Calculated properties

According to r2SCAN, Bi$_{2}$Sc$_{4}$N [I4/mmm] has a calculated electronic band gap E$_{g}$ with SOC included of 0.00 eV.
At the r2SCAN level, Ag$_{4}$SbS$_{4}$ [Cmcm] shows a calculated electronic band gap E$_{g}$ with SOC included of 0.00 eV.
According to r2SCAN, Ru$_{7}$Hf$_{4}$Si$_{6}$ [Im$\bar{3}$m] has a calculated electronic band gap E$_{g}$ with SOC included of 0.00 eV.
According to r2SCAN, La2PuS3 [P-3m1] has a calculated electronic band gap E$_{g}$ with SOC included of 0.00 eV.
According to HSE06, the random-alloy phase of ZnSi$_{0.375}$Sn$_{0.625}$P$_{2}$ [I$\bar{4}$2d] has a calculated electronic band gap E$_{g}$ with SOC included of 1.92 eV, a calculated lowest direct bandgap of 1.99 eV and a calculated E$_{g}$ bowing factor of 0.43 eV.
At the r2SCAN level, Ga$_{2}$IrMg [Cmcm] shows a calculated electronic band gap E$_{g}$ with SOC included of 0.00 eV.
According to r2SCAN+rVV10, V$_{2}$PdTe$_{6}$ [C2/m] has a calculated electronic band gap E$_{g}$ with SOC included of 0.00 eV.
According to r2SCAN, AmCrS$_{3}$ [Pnma] has a calculated electronic band gap E$_{g}$ with SOC included of 0.00 eV.
According to r2SCAN, PdHf$_{6}$C$_{4}$ [Cmcm] has a calculated electronic band gap E$_{g}$ with SOC included of 0.00 eV.
At the HSE06 level, NbTe$_{3}$ [Cmcm] shows a calculated electronic band gap E$_{g}$ with SOC included of 0.00 eV.
According to r2SCAN, In$_{6}$Au$_{4}$Ba [P$\bar{6}$m2] has a calculated electronic band gap E$_{g}$ with SOC included of 0.00 eV.
According to r2SCAN+rVV10, SnLaTe [I4/mmm] has a calculated electronic band gap E$_{g}$ with SOC included of 0.00 eV.
According to HSE06, wurtzite indium bismuthide has a calculated electronic band gap E$_{g}$ with SOC included of 0.00 eV.
According to HSE06, Pt$_{2}$BiTe$_{3}$ [P$\bar{3}$m1] has a calculated electronic band gap E$_{g}$ with SOC included of 0.00 eV.
At the r2SCAN level, Sc5Pt6Al [Immm] shows a calculated electronic band gap E$_{g}$ with SOC included of 0.00 eV.
At the HSE06 level, Sn$_{5}$Te$_{6}$ [R$\bar{3}$m] shows a calculated electronic band gap E$_{g}$ with SOC included of 0.00 eV.
According to HSE06, Nb$_{6}$SnS$_{8}$ [P$\bar{3}$] has a calculated electronic band gap E$_{g}$ with SOC included of 0.00 eV.
According to r2SCAN+rVV10, Bi$_{4}$TiZr$_{3}$ [Pmmn] has a calculated electronic band gap E$_{g}$ with SOC included of 0.00 eV.